| Compound | Space group | Functional | Result |
|---|---|---|---|
| 1T-TiSeS | P3m1 | r2SCAN+rVV10 | unit cell volume 62.07 Å³; number of atoms in the cell 3 |
| diamond-cubic Ge | - | LDA | unit cell volume 181.0 Å³; number of atoms in the cell 8 |
| InB$_3$O$_6$ | P6$_3$mc | r²SCAN | unit cell volume (20 atoms) 246.6 Å³ |
| CsZnO | Immm | r2SCAN+rVV10 | unit cell volume (Z = 4) 322.6 Å³; volume per atom 26.88 Å³ |
| LiFeAl$_{10}$O$_{17}$ | R3m | PBE+U | unit cell volume (hexagonal axes, 87 atoms) 979.6 Å³ |
| RbAgHfTeSeS | P2$_1$/m | r2SCAN+rVV10 | unit cell volume 321.1 Å³; number of formula units Z 2 |
| Cu$_3$NbS$_4$ | I$\bar{4}$2m | r²SCAN | unit cell volume 298.7 Å³; number of atoms in the cell 16 |
| YSO | Cmce | MACE-MPA-0 (machine-learned potential) | unit cell volume 412.9 Å³; number of formula units Z 8 |